First-principles data

crystal, space group, functional, energy above the convex hull [meV per atom], cohesive energy [eV atom⁻¹], density of states at the Fermi level [per eV per atom], bare Sommerfeld coefficient [mJ/(mol K²)], density [g/cm^3], SOC-corrected formation energy [eV atom⁻¹]
Fe14CoIr, Cmmm, r2SCAN, 6, 4.90, 0.57, 21.3, 8.98, -0.076
HfZr5Ru6, Immm, r2SCAN, 1, 6.79, 0.22, 6.2, 9.96, -0.745